Computed values

When carbon in an interstitial position (Cᵢ) in a-La₂O₃ (mean over sites, Fermi level at the valence band's top, against graphite) is calculated with r2SCAN meta-GGA (remark: the same calculation in HSE06 failed its lab check; a learned potential made the glass), the formation energy (charge +4) is -6.28 eV, the formation energy (charge +3) is -3.40 eV, the formation energy (charge +2) is -1.97 eV, the formation energy (charge +1) is 0.93 eV, the formation energy (charge 0) is 3.65 eV and the formation energy (charge -1) is 6.18 eV.
We ran HSE06 hybrid DFT on hydrogen substituting for oxygen (H(O)) in a-Al₂O₃ (mean over sites, Fermi level at the valence band's top, against H2 molecules and O2 molecules) (remark: this method failed its lab check; a learned potential made the glass) and found that its formation energy (charge +1) is 1.54 eV, its formation energy (charge 0) is 6.81 eV and its formation energy (charge -1) is 11.19 eV.
When carbon in an interstitial position (Cᵢ) in a-Ta₂O₅ (mean over sites, Fermi level at the valence band's top, against graphite) is calculated with r2SCAN meta-GGA (remark: the same calculation in HSE06 failed its lab check; a learned potential made the glass), the formation energy (charge +4) is -6.55 eV, the formation energy (charge +3) is -3.36 eV, the formation energy (charge +2) is -2.14 eV, the formation energy (charge +1) is 0.99 eV, the formation energy (charge 0) is 3.92 eV and the formation energy (charge -1) is 6.92 eV.
When chlorine in an interstitial position (Clᵢ) in a-TeO₂ (mean over sites, Fermi level at the valence band's top, against Cl2 molecules) is calculated with r2SCAN meta-GGA (remark: the same calculation in HSE06 failed its lab check; a learned potential made the glass), the formation energy (charge +1) is -0.81 eV, the formation energy (charge 0) is 0.62 eV and the formation energy (charge -1) is 0.85 eV.
We ran HSE06 hybrid DFT on F on O's site in amorphous TiO2 (mean over sites, Fermi level at the valence band's top, against F2 molecules and O2 molecules) (remark: this method failed its lab check; a learned potential made the glass; the carrier often lies away from the defect) and found that its formation energy (charge -1) is 3.10 eV.
We ran HSE06 hybrid DFT on fluorine substituting for nitrogen (F(N)) in a-AlN (mean over sites, Fermi level at the valence band's top, against F2 molecules and N2 molecules) (remark: this method failed its lab check in oxides; a learned potential made the glass; the carrier often lies away from the defect) and found that its formation energy (charge +1) is -3.11 eV and its formation energy (charge 0) is -0.93 eV.
We ran RPA+ on HSE06's orbitals on the Schottky reaction creating one anion and one cation vacancy in rock-salt sodium bromide and found that its formation energy (far apart and fully charged) is 2.08 eV.